Simulation summary

Crystal	Symmetry	Theory	Remark	Result
ScMn2In4	I4/mmm	r²SCAN+rVV10	-	cell volume V 284.1 Å³; number of formula units Z 2
Ga4SnSb2Te	I-42m	r2SCAN meta-GGA	-	conventional cell volume (Z = 2) 470.3 Å³; volume per atom 29.39 Å³
Li4ZrTiO6	C2	MACE-MPA-0 (machine-learned potential)	-	unit cell volume 232.8 Å³; number of formula units Z 2
Cu5O2(SeO3)2Cl2	P2_1/c	r²SCAN+U	-	volume of the unit cell 485.2 Å³; number of formula units Z 2; volume per atom 14.27 Å³
Rb2SrThO4	P2/m	r2SCAN meta-GGA	-	conventional cell volume 156.2 Å³; number of atoms in the cell 8; volume per atom 19.53 Å³
Zr3TiSe2Te6	P2/m	r²SCAN+D3(BJ)	-	cell volume 346.3 Å³; number of atoms in the cell 12
C15 SrPt2	-	r2SCAN meta-GGA	-	unit cell volume 478.3 Å³; number of atoms in the cell 24; volume per atom 19.93 Å³
HfV2Mo3Si3	Amm2	DFT (PBEsol)	-	volume of the unit cell (18 atoms) 262.7 Å³; volume per atom 14.60 Å³
CaMn2N2	I-4m2	r2SCAN meta-GGA	-	cell volume V 130.9 Å³; number of formula units Z 2; volume per atom 13.09 Å³
NbNiB	Cmcm	r2SCAN meta-GGA	-	unit cell volume (Z = 4) 133.1 Å³
AuAlS2	P-3m1	DFT (PBEsol)	-	conventional cell volume 67.96 Å³; number of atoms in the cell 4
AlB2-type thorium disilicide	-	BEEF-vdW	-	unit cell volume (Z = 1) 61.14 Å³
HfZn3Ga3	R-3m	PET-MAD-S 1.6 (machine-learned potential)	-	conventional cell volume (hexagonal axes) 374.2 Å³; number of formula units Z 3
Rb4TiO4	I-4	r2SCAN meta-GGA	-	cell volume V (18 atoms) 413.5 Å³
ZrO2	P42/nmc	rigid-ion Morse (force field)	doubtful	unit-cell volume 66.04 Å³; number of atoms in the cell 6
NdNiAl4Ge2	R-3m	r2SCAN meta-GGA	-	cell volume V (hexagonal axes) 457.0 Å³; number of atoms in the cell 24; volume per atom 19.04 Å³